Compound; Symmetry; Case; Theory; Remark; Calculated electronic band gap [eV]
monoclinic CoF4Zn; C2/c, no. 15; -; r²SCAN+U; -; 3.93
C16H4Cl4N4; P-1; -; r²SCAN; -; 1.79
Rh6AuIn5; Cmmm; -; HSE06; -; 0.00
triclinic AgBr6Cu; P-1, no. 2; -; HSE06; -; 1.13
trigonal ErIO6Sr; P-31c, no. 163; -; HSE06; 4f levels left out; 4.54
monoclinic SSe2Zr; P2_1/m, no. 11; -; HSE06; -; 1.27
Pd5Cu2Te; I4/mmm; -; HSE06; -; 0.00
triclinic LaLu5O12W; P1, no. 1; -; HSE06; -; 4.37
NaUBrCl4; C2/m; -; HSE06; -; 3.13
PtSeCl; P42/mmc; -; HSE06; -; 0.00
triclinic BiBr4Te2; P-1, no. 2; nanosheet, 2L; HSE06+D3; -; 1.57
tetragonal GaInNa2Te4; I-4, no. 82; -; HSE06+D3; -; 2.29
Gd4O4SeS; C2/m; -; PBEsol; -; 1.61
rhombohedral B3GaN3P; R3m, no. 160; -; HSE12s; -; 0.73
Sr3MgBr8; C222; -; HSE06; -; 5.61
monoclinic AsBa6P2S; P2_1/c, no. 14; -; HSE06; -; 0.00
CsCu2I3; Cmcm; -; HSE06; -; 3.24
rhombohedral Fe2MgO6Pd; R3, no. 146; -; r²SCAN; -; 1.07
orthorhombic H6NiSr2; Cmce, no. 64; -; r²SCAN; -; 1.00
monoclinic KLiO3Pu; P2_1/m, no. 11; -; HSE06; -; 2.65
orthorhombic CuInLa2S5; Cmc2_1, no. 36; -; HSE06; -; 1.06
orthorhombic NiRh2Se2; Ibam, no. 72; -; HSE06; -; 0.00
CsKNbSe2S; C2/m; -; r²SCAN+rVV10; -; 1.05
monoclinic Cu2LiNaO12Si4; C2/m, no. 12; -; r²SCAN+U; -; 1.37